DFT results

Task: estimate the PBEsol+DMFT result for rock-salt NbC (under +3.38% shear between [110] and [001]).
Answer: γ 1.836 mJ/(mol K²)
In the lab, unstrained NbC (Fm-3m) shows a Sommerfeld coefficient of 2.6 mJ/(mol K²) (low-temperature specific heat).

Task: estimate the r2SCAN, harmonic, at constant volume result for β-SnLi₂O₃ (element: Li).
Answer: isochoric heat capacity at 298 K from r2SCAN harmonic lattice dynamics 116.4 J/(mol K)

Task: estimate the r2SCAN meta-GGA result for tetragonal PtMn₂Cr in #139.
Answer: energy above the ground-state hull 0.0 meV per atom, cohesive energy per atom 4.35 eV atom⁻¹, Fermi-level density of states 0.41 per eV per atom, γ_band 3.88 mJ/(mol K²), crystal density 10.13 g cm⁻³ and formation enthalpy with spin-orbit coupling -0.436 eV atom⁻¹

Q: What does r2SCAN meta-GGA give for tetragonal PuBi₂O₄Cl in #123?
A: The energy above the ground-state hull is 45 meV per atom, the cohesive energy per atom is 4.66 eV atom⁻¹, the Fermi-level density of states is 0.21 per eV per atom, the γ_band is 3.92 mJ/(mol K²), the crystal density is 9.20 g cm⁻³ and the formation enthalpy with spin-orbit coupling is -2.002 eV atom⁻¹.

Q: What does r2SCAN meta-GGA give for trigonal CoMg₂BaH₈ in #164?
A: The energy above the ground-state hull is 0.0 meV per atom, the cohesive energy per atom is 2.81 eV atom⁻¹, the Fermi-level density of states is 0.14 per eV per atom, the γ_band is 4.0 mJ/(mol K²) and the crystal density is 3.42 g cm⁻³.

Task: estimate the PET-OMAD-S (machine-learned potential) result for tetragonal Ni₂RhTa in #123.
Answer: lowest zone-center optical phonon frequency (negative if imaginary) 127.1 cm⁻¹, isotropically averaged linear thermal expansion coefficient (TEC) at 300 K 9.976 ppm/°C, Gruneisen gamma at 300 K 2.245, Cp at 300 K 95.72 J/(mol K) and absolute entropy at 298.15 K 125.12 J/(mol K)

Q: What does r2SCAN meta-GGA give for monoclinic NbLa₂RbO₆ in #12?
A: The CV at 50 K is 45 J/(mol K), the CV at 100 K is 103 J/(mol K), the CV at 200 K is 172 J/(mol K), the CV at 298 K is 204 J/(mol K), the CV at 600 K is 236 J/(mol K) and the CV at 1000 K is 244 J/(mol K).

Q: What does r2SCAN meta-GGA give for cubic Os₂Pu in #227?
A: The energy above the ground-state hull is 44 meV per atom, the cohesive energy per atom is 6.64 eV atom⁻¹, the Fermi-level density of states is 1.88 per eV per atom, the γ_band is 13.32 mJ/(mol K²), the crystal density is 19.17 g cm⁻³ and the formation enthalpy with spin-orbit coupling is -0.225 eV atom⁻¹.
Measurements on Os2Pu (MgZn2 type, P63/mmc) find a density of 19.2 g/cm³ (X-ray).

Q: What does r2SCAN meta-GGA give for orthorhombic Ru₃Ni₃Ta₂ in #47?
A: The energy above the ground-state hull is 10 meV per atom, the cohesive energy per atom is 6.39 eV atom⁻¹, the Fermi-level density of states is 0.68 per eV per atom, the γ_band is 12.80 mJ/(mol K²), the crystal density is 13.13 g cm⁻³ and the formation enthalpy with spin-orbit coupling is -0.301 eV atom⁻¹.

Q: What does r2SCAN+rVV10 give for glassy Ge₁₁Sb₄₃Te₂₁Se₂₅ (at.%) (remark: a learned potential made the glass)?
A: The vibrational entropy at 300 K is 5.58 k_B per atom and the zero-point energy is 20.4 meV per atom.

Task: estimate the r2SCAN+rVV10 result for AsP in P21/m.
Answer: energy above the ground-state hull 57 meV per atom, cohesive energy per atom 3.25 eV atom⁻¹, Fermi-level density of states 0.06 per eV per atom, γ_band 0.28 mJ/(mol K²) and crystal density 3.74 g cm⁻³

Task: estimate the r2SCAN meta-GGA result for HfZr5 in Cmmm.
Answer: energy above the ground-state hull 87 meV per atom, cohesive energy per atom 5.73 eV atom⁻¹, Fermi-level density of states 1.43 per eV per atom, γ_band 20.22 mJ/(mol K²), crystal density 7.58 g cm⁻³ and formation enthalpy with spin-orbit coupling 0.070 eV atom⁻¹